## Sr$_2$CuO$_3$ in Immm, no. 71
PBEsol+DMFT results
electronic heat capacity coefficient γ: 2.754 mJ/(mol K²)

## ScNbP$_2$ in R3m, no. 160
PBEsol+DMFT results
electronic heat capacity coefficient γ: 0.424 mJ/(mol K²)

## TaVN in P$\bar{3}$m1, no. 164, on the lattice of TaNbN
PBEsol+DMFT results
electronic heat capacity coefficient γ: 4.629 mJ/(mol K²)

## FeCo$_4$Ni$_2$ in R3m, no. 160, -1.5% biaxial strain in the (0001) plane
PBEsol+DMFT results
electronic heat capacity coefficient γ: 89.81 mJ/(mol K²)